1. Cs2LaBiTe4 in P2/m: PET-MAD-S 1.6 (machine-learned potential) unit-cell volume 338.0 Å³, number of atoms in the cell 8
2. strontium hafnium osmium oxide (Sr23Hf4OsO32) in Cmmm: DFT-r2SCAN unit-cell volume (Z = 2) 2041 Å³
3. ruthenium silicide (Ru2Si) in P6_3/mmc: DFT-PBE unit-cell volume (Z = 2) 80.71 Å³
4. CH3Cl in Cmc2_1: PET-OMat-S+D3(BJ) (machine-learned potential) unit-cell volume (Z = 4) 240.2 Å³
5. NaAcTe2 in Fm-3m: r2SCAN+rVV10 unit-cell volume (Z = 4) 509.8 Å³, volume per atom 31.86 Å³
6. tantalum hafnium nitride (TaHf7N4) in P3m1: MACE-MPA-0 (machine-learned potential) unit-cell volume 183.1 Å³, number of formula units Z 1
7. strontium magnesium zinc oxide (SrMg7Zn24O32) in P1: r2SCANh unit-cell volume (64 atoms) 764.2 Å³, volume per atom 11.94 Å³
8. 19H-SiC: DFT-r2SCAN unit-cell volume 392.5 Å³, number of atoms in the cell 38, volume per atom 10.33 Å³
9. γ-TiCu in P4/nmm: SevenNet-0 (machine-learned potential) unit-cell volume (Z = 2) 57.53 Å³
10. intermetallic BaScAu2Ga2 in P-3m1: BEEF-vdW unit-cell volume (Z = 1) 143.9 Å³
11. AgCuTl2S4 in I-4: DFT-r2SCAN unit-cell volume 383.1 Å³, number of atoms in the cell 16
12. GaB2P3 in Imm2: DFT-r2SCAN unit-cell volume 169.6 Å³, number of atoms in the cell 12, volume per atom 14.13 Å³
13. Ag2SiSSe2 in Cmc21: DFT-r2SCAN unit-cell volume (24 atoms) 559.0 Å³, volume per atom 23.29 Å³
14. Zn2STe in P3m1: DFT-PBE unit-cell volume 98.93 Å³, number of formula units Z 1
15. ZnCd5S5Se in P3m1: Stillinger-Weber (force field) unit-cell volume (12 atoms) 291.8 Å³
16. intermetallic Cd2ScPd3 in P4/mmm: vdW-DF-C09 unit-cell volume 100.9 Å³, number of atoms in the cell 6
17. vanadium carbide (V3C) in Cmcm: DFT-PBEsol unit-cell volume 168.2 Å³, number of atoms in the cell 16
18. intermetallic Ba2IrCu in R3m: DFT-HSE06 unit-cell volume (hexagonal axes) 428.4 Å³, number of atoms in the cell 12
19. aluminum tin selenide (AlSn4Se6) in P1: r2SCAN+rVV10 unit-cell volume 673.4 Å³, number of formula units Z 2
20. strontium aluminum antimonide (Sr3AlSb3) in Cmce: r2SCAN+rVV10 unit-cell volume (56 atoms) 1907 Å³
21. BaSrCa6Se8 in Imm2: DFT-r2SCAN unit-cell volume 907.0 Å³, number of formula units Z 2, volume per atom 28.34 Å³
22. strontium nickel oxide (SrNiO3) in P6_3mc: r2SCAN+U unit-cell volume 119.7 Å³, number of formula units Z 2, volume per atom 11.97 Å³
23. LiGeTa2O6 in R3m: DFT-r2SCAN unit-cell volume (hexagonal axes, 30 atoms) 385.2 Å³, volume per atom 12.84 Å³
24. nickel tantalum oxide (NiTa2O6) in Immm: DFT-PBE unit-cell volume 438.8 Å³, number of atoms in the cell 36, volume per atom 12.19 Å³